Simulation summary

According to r2SCAN meta-GGA, Cu1 Ni1 Pd2 (P4/mmm) has a density of 10.63 g/cm³, an energy above competing phases of 43 meV/atom, a cohesive energy of 4.21 eV/atom and a states at Fermi level of 0.67 per eV per atom.
At the r2SCAN meta-GGA level, Zr2SiAs3 (P-4m2) shows a density of 6.49 g/cm³, an energy above competing phases of 32 meV/atom, a cohesive energy of 5.00 eV/atom and a states at Fermi level of 0.27 per eV per atom.
According to r2SCAN meta-GGA, Na2SnRuO6 (P21/c) has a density of 5.33 g/cm³, an energy above competing phases of 116 meV/atom and a cohesive energy of 4.35 eV/atom.
According to r2SCAN meta-GGA, Ca2 O5 Y2 (P21/m) has a density of 4.46 g/cm³, an energy above competing phases of 46 meV/atom and a cohesive energy of 6.49 eV/atom.
At the r²SCAN+rVV10 level, C2 O2 Ta3 (P-3m1) shows a density of 12.41 g/cm³, a cohesive energy of 8.05 eV/atom and a states at Fermi level of 0.417 per eV per atom.
At the r2SCAN meta-GGA level, Bi1 Li1 Ru1 Ti1 (F-43m) shows a density of 9.360 g/cm³, a mean distance to the nearest neighbour of 2.760 Å, a lattice constant a of 6.374 Å and a mean distance from the Bi site to its 8 nearest neighbours of 2.760 Å.
At the r²SCAN+rVV10 level, melt-quenched amorphous aluminum titanium oxide (Al0.5Ti0.5O1.75) (remark: a learned potential made the glass) shows a density of 3.682 g/cm³, a Young's modulus of 150.343 GPa, a mean coordination of the cations of 5.296, a mean bond length of 1.895 Å and a formation energy of -3.257 eV/atom.
According to optB86b-vdW, S1 Si1 (Cmc21) has a density of 2.26 g/cm³ and an energy above competing phases of 63 meV/atom. When S1 Si1 (phase not stated) is measured, the density is 1.85 g/cm³.
At the r2SCAN meta-GGA level, Ba3 Fe1 Nb2 O9 (P-3m1) shows a density of 6.45 g/cm³, an energy above competing phases of -3 meV/atom and a cohesive energy of 6.26 eV/atom.
According to r²SCAN+rVV10, amorphous Sn79Ge16Ga5 oxide (remark: a learned potential made the glass) has a density of 6.18 g/cm³.
According to r²SCAN+rVV10, amorphous Sn55Zn45 oxide (remark: a learned potential made the glass) has a density of 6.336 g/cm³, a Young's modulus of 117.114 GPa, a mean coordination of the cations of 5.275, a mean bond length of 2.048 Å and a formation energy of -1.696 eV/atom.
At the r²SCAN+rVV10 level, Li1 S6 Ta1 Y2 (P21/c) (spin-paired calculation) shows a density of 4.66 g/cm³ and a cohesive energy of 5.55 eV/atom.
At the r2SCAN meta-GGA level, Al8 Li63 N8 (P3m1) shows a density of 0.86 g/cm³, an energy above competing phases of 28 meV/atom, a cohesive energy of 2.41 eV/atom and a states at Fermi level of 0.37 per eV per atom.
At the r²SCAN+rVV10 level, Bi1 Li1 Se2 (P-3m1) shows a density of 6.45 g/cm³, an energy above competing phases of 27 meV/atom and a cohesive energy of 3.19 eV/atom.
At the r2SCAN meta-GGA level, Pb3 S2 Se1 Sn1 Te1 (I4mm) shows a density of 7.125 g/cm³, a mean distance to the nearest neighbour of 2.871 Å, a lattice constant a of 6.149 Å, a lattice constant c of 24.93 Å and a mean distance from the Sn site to its first shell of neighbours of 2.847 Å.
According to r2SCAN meta-GGA, a-W-Mo-La (16 at.% Mo and 6 at.% La, balance W) (remark: a learned potential made the glass) has a density of 15.893 g/cm³ and a formation energy of 0.459 eV/atom.
At the r²SCAN+rVV10 level, melt-quenched amorphous zirconium lanthanum aluminum oxide (Zr0.37La0.34Al0.29O1.685) (remark: a learned potential made the glass) shows a density of 5.271 g/cm³, a Young's modulus of 115.844 GPa, a mean coordination of the cations of 6.140, a mean bond length of 2.216 Å and a formation energy of -3.598 eV/atom.
At the r2SCAN meta-GGA level, Mn3Fe5 (Pmm2) shows a density of 7.47 g/cm³.
At the r2SCAN meta-GGA level, a-Co-Fe-B-Ga (22 at.% Fe, 15 at.% B and 8 at.% Ga, balance Co) (remark: a learned potential made the glass) shows a density of 8.153 g/cm³, a mean coordination of 12.145, a mean bond length of 2.468 Å and a formation energy of 0.011 eV/atom.
According to r²SCAN+rVV10, Ru1 S8 Ta3 (Imm2) has a density of 6.59 g/cm³.
According to r²SCAN+D4, Bi4 Ge1 Te4 (P-3m1) has a density of 7.86 g/cm³ and a states at Fermi level of 0.028 per eV per atom.
At the r²SCAN+rVV10 level, Bi1 Sc3 Te3 (P21/m) shows a density of 5.89 g/cm³, an energy above competing phases of 43 meV/atom, a cohesive energy of 4.48 eV/atom and a states at Fermi level of 0.071 per eV per atom.
According to r2SCAN meta-GGA, Ge1 O6 W2 (C2/c) has a density of 8.05 g/cm³, an energy above competing phases of 119 meV/atom, a cohesive energy of 6.05 eV/atom and a states at Fermi level of 0.10 per eV per atom.
At the r2SCAN meta-GGA level, hexagonal Ni3Sn shows a density of 9.77 g/cm³, an energy above competing phases of 8 meV/atom, a cohesive energy of 4.43 eV/atom and a states at Fermi level of 0.51 per eV per atom.